Simulation summary

At the r2SCAN+rVV10 level, Cu4Ge3Li7MgSi [P-42m, No. 111] shows a net moment m per formula unit of 0.00 Bohr magnetons.

At the HSEsol level, SnTe [P63mc, No. 186] shows a total spin moment of 0.00 μB per formula unit.

At the r2SCAN level, CoCu4Ni3 [R3m, No. 160] (remark: another spin order may be lower) shows a magnetic moment of 3.48 μB per formula unit.

According to r2SCAN+rVV10, AlGaMg3Te4 [I-4m2, No. 119] has a net moment per formula unit of 0.00 μB.

At the r2SCAN level, TiW2N3 [R32] shows a magnetic moment per formula unit of 0.00 μB.

According to HSE06, AgFe5NiPt3 [Pmm2, No. 25] (remark: another spin order may be lower) has a total magnetic moment of 17.86 μB/formula unit.

According to r2SCAN, Sr3Mg4ON4 [R-3m] has a magnetic moment of 0.00 μB/formula unit.

According to HSE06, HgCd2ZnSb4 [I212121] has a total magnetic moment per formula unit of 0.00 μB.